Computed values

Formula	Space group	Theory	Volume of the conventional unit cell [Å³]	Number of formula units Z
monoclinic KAs2Te	P2_1/m, No. 11	r²SCANh	525.4	4